Calculations on orthorhombic Sc$_{2}$Co$_{2}$Al [Immm] with r²SCAN yield an elastic stiffness C11 of 174 GPa, an elastic stiffness C12 of 80.1 GPa, an elastic stiffness C13 of 89.5 GPa, an elastic stiffness C22 of 221 GPa, an elastic stiffness C23 of 60.2 GPa and an elastic stiffness C33 of 165 GPa.
Calculations on La2PtAuAl6 [P4mm] with r²SCAN yield a density of states at the Fermi level with spin-orbit coupling of 0.40 per eV per atom.